{"compound": "Zn15Mg2Y2", "space_group": "R-3m, #166", "method": "DFT (r2SCAN)", "calculated E_gap [eV]": 0.00}
{"compound": "Hg4SSe2Te", "space_group": "P-4m2, #115", "method": "GAM", "G_VRH [GPa]": 12.42, "VRH Young's modulus [GPa]": 33.15, "elastic tensor component C11 [GPa]": 54.27, "elastic tensor component C12 [GPa]": 17.99, "elastic tensor component C13 [GPa]": 28.35, "elastic tensor component C33 [GPa]": 42.11}
{"compound": "MgV4O20P4", "space_group": "P1, #1", "method": "r²SCAN+U", "energy above the convex hull [meV/atom]": 40, "D_calc [g cm⁻³]": 3.33}
{"compound": "In4Au4Ca3", "space_group": "Immm, #71", "method": "DFT (r2SCAN)", "ρλ product along the least favorable axis [×10⁻¹⁶ Ω m²]": 24.0}
{"compound": "GaInZn2O5", "space_group": "P63/mmc, #194", "system": "(11-20)-oriented surface, outermost layer GaInZn2O5, subsurface GaInZn2O5", "method": "DFT (r2SCAN)", "perpendicular relaxation of the outermost zinc atoms away from the slab's central plane [angstrom]": -0.24, "perpendicular relaxation of the outermost indium atoms away from the slab's central plane [angstrom]": -0.15, "perpendicular relaxation of the outermost gallium atoms away from the slab's central plane [angstrom]": -0.14, "perpendicular relaxation of the outermost oxygen atoms away from the slab's central plane [angstrom]": 0.02}
{"compound": "ScAcTeO6", "space_group": "P312, #149", "method": "PBEsol+D3(BJ)", "elastic tensor component C13 [GPa]": 89.58, "elastic tensor component C33 [GPa]": 152.2, "elastic tensor component C44 [GPa]": 61.55, "Poisson's ratio from the Hill-averaged bulk and shear moduli": 0.323, "polycrystalline P-wave velocity [km s⁻¹]": 5.584, "transverse sound velocity v_t of the polycrystalline aggregate [km s⁻¹]": 2.857}
{"compound": "NpRbCsBr6", "space_group": "P-31c, #163", "method": "r²SCAN+U", "energy above the convex hull [meV/atom]": 50, "D_calc [g cm⁻³]": 3.92}
{"compound": "Pt2Ge", "space_group": "Pnma, #62", "method": "DFT (r2SCAN)", "absorptive part of the interband relative permittivity at 3 eV": 14, "absorptive part of the interband relative permittivity at 5 eV": 10}
{"compound": "Bi2NiTi4", "space_group": "I4/mcm, #140", "method": "DFT (r2SCAN)", "calculated energy gap including spin-orbit interaction [eV]": 0.00}
{"compound": "SnY2BaOS", "space_group": "P4/nmm, #129", "method": "r²SCAN+rVV10", "modulus of rigidity [GPa]": 38, "modulus of elasticity in tension [GPa]": 96}
{"compound": "CoNa5O4", "space_group": "Pbca, #61", "method": "r²SCAN+U", "Co-site V_zz [×10²¹ V/m²]": 17.4, "electric field gradient asymmetry η at the cobalt nucleus": 0.27, "modulus of the cobalt nuclear quadrupole coupling e²Qq/h [MHz]": 177, "max. NQR freq. (Co) [MHz]": 37.6}
{"compound": "LaY2Mg3Ir2Pd", "space_group": "Amm2", "method": "DFT (r2SCAN)", "number of electrons in occupied 5d states per La atom": 2.5, "occupied La 5d band centre relative to E_F [eV]": -2.51, "number of electrons in occupied 4f states per La atom": 0.2, "occupied La 4f band centre relative to E_F [eV]": -1.84, "number of electrons in occupied 4d states per Y atom": 2.1, "occupied Y 4d band centre relative to E_F [eV]": -2.41}